Crystal  Symmetry  Functional  Result
K$_2$LiPt$_2$O$_6$  C2/m, monoclinic  r2SCAN meta-GGA  E$_{hull}$ 6 meV/atom; energy of cohesion 4.08 eV/atom; Fermi-level density of states 0.48 per eV per atom; band value of the electronic specific heat coefficient 12.5 mJ/(mol K²); calculated density 6.35 g/cm^3; formation energy with SOC -1.227 eV/atom
SrPd2Ge  Pmmn  r2SCAN meta-GGA  E$_{hull}$ 18 meV/atom; energy of cohesion 4.18 eV/atom; Fermi-level density of states 0.41 per eV per atom; band value of the electronic specific heat coefficient 3.88 mJ/(mol K²); calculated density 7.09 g/cm^3
Nb$_{12}$P$_7$  P$\bar{6}$, hexagonal  r2SCAN meta-GGA  E$_{hull}$ 14 meV/atom; energy of cohesion 6.27 eV/atom; Fermi-level density of states 0.32 per eV per atom; band value of the electronic specific heat coefficient 14.2 mJ/(mol K²); calculated density 7.40 g/cm^3
Y$_2$TiNi$_3$Ge$_4$  P$\bar{4}$m2, tetragonal  r2SCAN meta-GGA  E$_{hull}$ 61 meV/atom; energy of cohesion 4.96 eV/atom; Fermi-level density of states 0.43 per eV per atom; band value of the electronic specific heat coefficient 10.1 mJ/(mol K²); calculated density 6.92 g/cm^3
La$_3$Ag$_4$Au$_2$  C2/m, monoclinic  r2SCAN meta-GGA  E$_{hull}$ 34 meV/atom; energy of cohesion 3.86 eV/atom; Fermi-level density of states 0.79 per eV per atom; band value of the electronic specific heat coefficient 16.65 mJ/(mol K²); calculated density 9.36 g/cm^3; formation energy with SOC -0.521 eV/atom
Sc$_6$CS$_2$  P2$_1$/c, monoclinic  r2SCAN meta-GGA  E$_{hull}$ 85 meV/atom; energy of cohesion 5.29 eV/atom; Fermi-level density of states 0.78 per eV per atom; band value of the electronic specific heat coefficient 16.56 mJ/(mol K²); calculated density 3.41 g/cm^3
Ca$_2$CoRu$_3$B$_4$  P$\bar{4}$m2, tetragonal  r2SCAN meta-GGA  E$_{hull}$ 27 meV/atom; energy of cohesion 5.63 eV/atom; Fermi-level density of states 0.34 per eV per atom; band value of the electronic specific heat coefficient 8.1 mJ/(mol K²); calculated density 5.44 g/cm^3
Hf2MoIn  P4/mmm  r2SCAN meta-GGA  E$_{hull}$ 0.0 meV/atom; energy of cohesion 5.46 eV/atom; Fermi-level density of states 0.51 per eV per atom; band value of the electronic specific heat coefficient 4.80 mJ/(mol K²); calculated density 11.81 g/cm^3; formation energy with SOC -0.277 eV/atom
Y$_2$AgIn  P4/mmm, tetragonal  r2SCAN meta-GGA  E$_{hull}$ 25 meV/atom; energy of cohesion 3.85 eV/atom; Fermi-level density of states 0.74 per eV per atom; band value of the electronic specific heat coefficient 7.00 mJ/(mol K²); calculated density 6.54 g/cm^3
Sc6Pd5Sn  Cmmm  r2SCAN meta-GGA  E$_{hull}$ 35 meV/atom; energy of cohesion 4.84 eV/atom; Fermi-level density of states 0.63 per eV per atom; band value of the electronic specific heat coefficient 17.9 mJ/(mol K²); calculated density 6.83 g/cm^3; formation energy with SOC -0.849 eV/atom
LaRh$_6$SiSb$_3$  P$\bar{6}$m2, hexagonal  r2SCAN meta-GGA  E$_{hull}$ 7 meV/atom; energy of cohesion 5.19 eV/atom; Fermi-level density of states 0.57 per eV per atom; band value of the electronic specific heat coefficient 14.7 mJ/(mol K²); calculated density 9.95 g/cm^3; formation energy with SOC -0.740 eV/atom
NiRuZnGa  F$\bar{4}$3m, cubic  r2SCAN meta-GGA  E$_{hull}$ 27 meV/atom; energy of cohesion 4.10 eV/atom; Fermi-level density of states 0.37 per eV per atom; band value of the electronic specific heat coefficient 3.44 mJ/(mol K²); calculated density 9.71 g/cm^3
Ba$_2$PdGaAl$_6$  R$\bar{3}$m, rhombohedral  r2SCAN meta-GGA  E$_{hull}$ 80 meV/atom; energy of cohesion 3.65 eV/atom; Fermi-level density of states 0.27 per eV per atom; band value of the electronic specific heat coefficient 6.5 mJ/(mol K²); calculated density 4.29 g/cm^3
Cu$_2$VSe$_4$  P$\bar{4}$2m, tetragonal  r2SCAN+rVV10  E$_{hull}$ 81 meV/atom; energy of cohesion 3.89 eV/atom; Fermi-level density of states 0.77 per eV per atom; band value of the electronic specific heat coefficient 12.67 mJ/(mol K²); calculated density 5.09 g/cm^3
LaYNi$_2$B$_2$N$_2$  P4mm, tetragonal  r2SCAN meta-GGA  E$_{hull}$ 44 meV/atom; energy of cohesion 6.00 eV/atom; Fermi-level density of states 0.41 per eV per atom; band value of the electronic specific heat coefficient 7.84 mJ/(mol K²); calculated density 6.70 g/cm^3
CaTiSb3  Pbcm  r2SCAN+rVV10  E$_{hull}$ 34 meV/atom; energy of cohesion 3.78 eV/atom; Fermi-level density of states 0.60 per eV per atom; band value of the electronic specific heat coefficient 7.05 mJ/(mol K²); calculated density 5.85 g/cm^3; formation energy with SOC -0.674 eV/atom
Au$_4$Si  Im$\bar{3}$m, cubic  r2SCAN meta-GGA  E$_{hull}$ 23 meV/atom; energy of cohesion 3.67 eV/atom; Fermi-level density of states 0.08 per eV per atom; band value of the electronic specific heat coefficient 0.90 mJ/(mol K²); calculated density 14 g/cm^3; formation energy with SOC 0.006 eV/atom
ScCu5Au6  Cmmm  r2SCAN meta-GGA  E$_{hull}$ 74 meV/atom; energy of cohesion 3.86 eV/atom; Fermi-level density of states 0.38 per eV per atom; band value of the electronic specific heat coefficient 10.7 mJ/(mol K²); calculated density 14 g/cm^3; formation energy with SOC -0.209 eV/atom
V$_2$CrIr$_9$  P4/mmm, tetragonal  r2SCAN meta-GGA  E$_{hull}$ 19 meV/atom; energy of cohesion 6.85 eV/atom; Fermi-level density of states 0.64 per eV per atom; band value of the electronic specific heat coefficient 18.2 mJ/(mol K²); calculated density 18.86 g/cm^3; formation energy with SOC -0.434 eV/atom
Mg8Ni2In  C2/m  r2SCAN meta-GGA  E$_{hull}$ 40 meV/atom; energy of cohesion 2.38 eV/atom; Fermi-level density of states 0.35 per eV per atom; band value of the electronic specific heat coefficient 9.1 mJ/(mol K²); calculated density 3.40 g/cm^3
Ag2Au2Ga  Cmcm  r2SCAN meta-GGA  E$_{hull}$ 65 meV/atom; energy of cohesion 3.15 eV/atom; Fermi-level density of states 0.32 per eV per atom; band value of the electronic specific heat coefficient 3.75 mJ/(mol K²); calculated density 12.66 g/cm^3; formation energy with SOC -0.062 eV/atom
Hf$_2$Ta$_2$C$_3$  C2/m, monoclinic  r2SCAN meta-GGA  E$_{hull}$ 39 meV/atom; energy of cohesion 8.24 eV/atom; Fermi-level density of states 0.28 per eV per atom; band value of the electronic specific heat coefficient 4.69 mJ/(mol K²); calculated density 13.48 g/cm^3; formation energy with SOC -0.884 eV/atom
VAl  Pmma, orthorhombic  r2SCAN meta-GGA  E$_{hull}$ 79 meV/atom; energy of cohesion 4.40 eV/atom; Fermi-level density of states 0.61 per eV per atom; band value of the electronic specific heat coefficient 2.86 mJ/(mol K²); calculated density 4.51 g/cm^3
Tl$_3$PaSb$_3$S$_8$  R$\bar{3}$m, rhombohedral  r2SCAN+rVV10  E$_{hull}$ 64 meV/atom; energy of cohesion 3.79 eV/atom; Fermi-level density of states 0.07 per eV per atom; band value of the electronic specific heat coefficient 2.6 mJ/(mol K²); calculated density 5.94 g/cm^3; formation energy with SOC -0.631 eV/atom
FeNiAl$_5$  Amm2, orthorhombic  r2SCAN meta-GGA  E$_{hull}$ 44 meV/atom; energy of cohesion 4.22 eV/atom; Fermi-level density of states 0.19 per eV per atom; band value of the electronic specific heat coefficient 3.15 mJ/(mol K²); calculated density 4.31 g/cm^3
Zr2FeRh  P4/mmm  r2SCAN meta-GGA  E$_{hull}$ 45 meV/atom; energy of cohesion 5.84 eV/atom; Fermi-level density of states 0.56 per eV per atom; band value of the electronic specific heat coefficient 5.32 mJ/(mol K²); calculated density 8.32 g/cm^3
Sc$_3$AlN  Cmmm, orthorhombic  r2SCAN meta-GGA  E$_{hull}$ 84 meV/atom; energy of cohesion 5.21 eV/atom; Fermi-level density of states 0.53 per eV per atom; band value of the electronic specific heat coefficient 6.30 mJ/(mol K²); calculated density 3.38 g/cm^3
CrGeOS  Amm2  r2SCAN+rVV10  E$_{hull}$ 459 meV/atom; energy of cohesion 4.31 eV/atom; Fermi-level density of states 0.51 per eV per atom; band value of the electronic specific heat coefficient 4.84 mJ/(mol K²); calculated density 4.80 g/cm^3
Sr$_2$PtInO$_6$  P2$_1$/c, monoclinic  r2SCAN meta-GGA  E$_{hull}$ 8 meV/atom; energy of cohesion 4.83 eV/atom; Fermi-level density of states 0.50 per eV per atom; band value of the electronic specific heat coefficient 11.8 mJ/(mol K²); calculated density 7.33 g/cm^3; formation energy with SOC -1.977 eV/atom
Sr2PtAg2  Cmcm  r2SCAN meta-GGA  E$_{hull}$ 47 meV/atom; energy of cohesion 3.49 eV/atom; Fermi-level density of states 0.39 per eV per atom; band value of the electronic specific heat coefficient 4.55 mJ/(mol K²); calculated density 7.29 g/cm^3; formation energy with SOC -0.463 eV/atom
Y$_5$ZrP$_6$  C2/m, monoclinic  r2SCAN meta-GGA  E$_{hull}$ 4 meV/atom; energy of cohesion 5.70 eV/atom; Fermi-level density of states 0.17 per eV per atom; band value of the electronic specific heat coefficient 4.8 mJ/(mol K²); calculated density 4.54 g/cm^3
Ni$_2$AuZn  P4/mmm, tetragonal  r2SCAN meta-GGA  E$_{hull}$ 47 meV/atom; energy of cohesion 3.64 eV/atom; Fermi-level density of states 0.84 per eV per atom; band value of the electronic specific heat coefficient 7.92 mJ/(mol K²); calculated density 12.29 g/cm^3; formation energy with SOC -0.106 eV/atom